Simulation summary

1. C13H14BrNO3 in C2: r²SCAN + spin-orbit coupling valence-band spin splitting 4 meV, spin splitting of the conduction band 0.00 meV
2. KCaF3 in Pnma: r²SCAN + spin-orbit coupling valence-band spin splitting 0.00 meV, valence-band linear Rashba/Dresselhaus spin-splitting coefficient 0.00 eV Å, spin splitting of the conduction band 0.00 meV, SOC-induced spin-splitting parameter α (conduction band) 0.00 eV Å